Compound & Symmetry & Case & Functional & Remark & Result \\
\hline
trigonal BaMg$_{2}$Bi$_{2}$ & P$\bar{3}$m1 & - & r²SCAN+rVV10 & - & isochoric molar heat capacity at 50 K 58.5 J/(mol K); isochoric molar heat capacity at 100 K 93.5 J/(mol K); isochoric molar heat capacity at 200 K 115.0 J/(mol K); isochoric molar heat capacity at 298 K 120.0 J/(mol K); isochoric molar heat capacity at 600 K 123.5 J/(mol K); isochoric molar heat capacity at 1000 K 124.5 J/(mol K) \\
tetragonal CuBe$_{2}$BS$_{4}$ & I$\bar{4}$ & - & r²SCAN, harmonic, at constant volume & - & constant-volume heat capacity at 298 K (r2SCAN, harmonic approximation) 150.4 J/(mol K) \\
monoclinic Ti$_{4}$V$_{2}$O$_{9}$ & Cc & - & r²SCAN+U & - & phonon entropy S$_{ph}$(50 K) 6 J/(mol K); phonon entropy S$_{ph}$(100 K) 40 J/(mol K); phonon entropy S$_{ph}$(200 K) 144 J/(mol K); phonon entropy S$_{ph}$(298 K) 244 J/(mol K); phonon entropy S$_{ph}$(600 K) 470 J/(mol K); phonon entropy S$_{ph}$(1000 K) 652 J/(mol K) \\
amorphous Sb49In19Te32 & - & - & r²SCAN+rVV10 & a learned potential made the glass & vibrational contribution to the entropy at 300 K 5.99 k_B per atom; zero point energy E$_{ZP}$ 17.2 meV/atom \\
Pt2CoAl3 & P4/mmm & - & PBEsol+DMFT & - & Sommerfeld constant 9.192 mJ/(mol K²) \\
tetragonal La$_{2}$YGaC & P4/mmm & - & r2SCAN & - & ΔE$_{hull}$ 85 meV/atom; atomization energy per atom 4.89 eV/atom; D(E$_{F}$) 0.42 per eV per atom; Sommerfeld parameter γ from the bare DOS at E$_{F}$ 5.00 mJ/(mol K²); theoretical density 5.64 g/cm3 \\
rhombohedral Ta$_{2}$Co$_{3}$Au$_{2}$ & R$\bar{3}$m & - & r2SCAN & - & ΔE$_{hull}$ 63 meV/atom; atomization energy per atom 5.33 eV/atom; D(E$_{F}$) 0.47 per eV per atom; Sommerfeld parameter γ from the bare DOS at E$_{F}$ 7.84 mJ/(mol K²); theoretical density 14.71 g/cm3; formation energy per atom including spin-orbit coupling -0.074 eV/atom \\
orthorhombic Ta$_{2}$NbCN$_{2}$ & Ama2 & constrained to the Ta$_{2}$VCN$_{2}$ lattice & PBEsol+DMFT & - & Sommerfeld constant 3.024 mJ/(mol K²) \\
Cd6MnO8 & Fm-3m & - & r²SCAN, harmonic & - & edge wavenumber ratio ν$_{high}$/ν$_{low}$ for the first gap in the r2SCAN lattice vibration spectrum (1 in the absence of a gap) 1; vibrational zero-point energy at the r²SCAN level 50.9 meV/atom; entropy of lattice vibrations at 298 K at the r2SCAN level 374 J/(mol K) \\
orthorhombic Mn(N$_{2}$H$_{4}$)(SO$_{4}$) & Pccn & - & r2SCAN & - & isochoric molar heat capacity at 50 K 31 J/(mol K); isochoric molar heat capacity at 100 K 72 J/(mol K); isochoric molar heat capacity at 200 K 120 J/(mol K); isochoric molar heat capacity at 298 K 152 J/(mol K); isochoric molar heat capacity at 600 K 211 J/(mol K); isochoric molar heat capacity at 1000 K 247 J/(mol K) \\
tetragonal EuPd$_{2}$Bi$_{2}$ & P4/nmm & - & r²SCAN+rVV10 & - & ΔE$_{hull}$ 31 meV/atom; atomization energy per atom 3.90 eV/atom; D(E$_{F}$) 0.53 per eV per atom; Sommerfeld parameter γ from the bare DOS at E$_{F}$ 6.30 mJ/(mol K²); theoretical density 10.55 g/cm3; formation energy per atom including spin-orbit coupling -0.582 eV/atom \\
rhombohedral AgIn$_{12}$Ga$_{6}$ & R$\bar{3}$ & - & r2SCAN & - & atomization energy per atom 2.50 eV/atom; D(E$_{F}$) 0.39 per eV per atom; Sommerfeld parameter γ from the bare DOS at E$_{F}$ 17.5 mJ/(mol K²); theoretical density 6.76 g/cm3 \\
Zr3NbAl2N2 & P3m1 & - & PBEsol+DMFT & - & Sommerfeld constant 8.616 mJ/(mol K²) \\
BaGa4 & I4/mmm & - & r2SCAN & - & ΔE$_{hull}$ 0.0 meV/atom; atomization energy per atom 3.19 eV/atom; D(E$_{F}$) 0.25 per eV per atom; Sommerfeld parameter γ from the bare DOS at E$_{F}$ 2.90 mJ/(mol K²); theoretical density 6.18 g/cm3 \\
orthorhombic Pd$_{2}$Ge$_{3}$ & Pnma & - & r2SCAN & - & ΔE$_{hull}$ 78 meV/atom; atomization energy per atom 4.22 eV/atom; D(E$_{F}$) 0.19 per eV per atom; Sommerfeld parameter γ from the bare DOS at E$_{F}$ 2.25 mJ/(mol K²); theoretical density 8.30 g/cm3 \\
tetragonal Sc$_{4}$TiIn$_{5}$ & P4/mmm & - & r2SCAN & - & ΔE$_{hull}$ 10 meV/atom; atomization energy per atom 3.77 eV/atom; D(E$_{F}$) 0.49 per eV per atom; Sommerfeld parameter γ from the bare DOS at E$_{F}$ 11.5 mJ/(mol K²); theoretical density 6.16 g/cm3 \\
Sc8Ge3SbTe4 & R-3m & - & r2SCAN & - & ΔE$_{hull}$ 13 meV/atom; atomization energy per atom 4.68 eV/atom; D(E$_{F}$) 0.20 per eV per atom; Sommerfeld parameter γ from the bare DOS at E$_{F}$ 7.5 mJ/(mol K²); theoretical density 5.24 g/cm3; formation energy per atom including spin-orbit coupling -1.204 eV/atom \\
tetragonal Ba$_{2}$Ag$_{4}$InGe$_{3}$ & P$\bar{4}$m2 & - & r2SCAN & - & ΔE$_{hull}$ 86 meV/atom; atomization energy per atom 3.27 eV/atom; D(E$_{F}$) 0.46 per eV per atom; Sommerfeld parameter γ from the bare DOS at E$_{F}$ 10.9 mJ/(mol K²); theoretical density 7.21 g/cm3 \\
orthorhombic CaPd$_{6}$Pt$_{6}$ & Immm & - & r2SCAN & - & ΔE$_{hull}$ 44 meV/atom; atomization energy per atom 4.91 eV/atom; D(E$_{F}$) 1.08 per eV per atom; Sommerfeld parameter γ from the bare DOS at E$_{F}$ 33.0 mJ/(mol K²); theoretical density 14.21 g/cm3; formation energy per atom including spin-orbit coupling -0.236 eV/atom \\
cubic YPt$_{7}$ & Fm$\bar{3}$m & - & r2SCAN & - & ΔE$_{hull}$ 53 meV/atom; atomization energy per atom 5.99 eV/atom; D(E$_{F}$) 1.08 per eV per atom; Sommerfeld parameter γ from the bare DOS at E$_{F}$ 20.48 mJ/(mol K²); theoretical density 18.63 g/cm3; formation energy per atom including spin-orbit coupling -0.473 eV/atom \\
tetragonal TiTaMoCo & P4mm & - & r2SCAN & - & ΔE$_{hull}$ 112 meV/atom; atomization energy per atom 5.94 eV/atom; D(E$_{F}$) 0.69 per eV per atom; Sommerfeld parameter γ from the bare DOS at E$_{F}$ 6.52 mJ/(mol K²); theoretical density 10.54 g/cm3; formation energy per atom including spin-orbit coupling -0.195 eV/atom \\
tetragonal V$_{7}$Au & I4/mmm & - & r2SCAN & - & ΔE$_{hull}$ 21 meV/atom; atomization energy per atom 4.57 eV/atom; D(E$_{F}$) 0.68 per eV per atom; Sommerfeld parameter γ from the bare DOS at E$_{F}$ 12.88 mJ/(mol K²); theoretical density 8.42 g/cm3; formation energy per atom including spin-orbit coupling -0.070 eV/atom \\
Sb8Te3 & R-3m & - & r²SCAN+rVV10 & - & ΔE$_{hull}$ 4 meV/atom; atomization energy per atom 2.77 eV/atom; D(E$_{F}$) 0.06 per eV per atom; Sommerfeld parameter γ from the bare DOS at E$_{F}$ 1.4 mJ/(mol K²); theoretical density 6.48 g/cm3; formation energy per atom including spin-orbit coupling -0.052 eV/atom \\
cubic TaCo$_{4}$Cu & F$\bar{4}$3m & - & PBEsol+DMFT & - & Sommerfeld constant 40.776 mJ/(mol K²) \\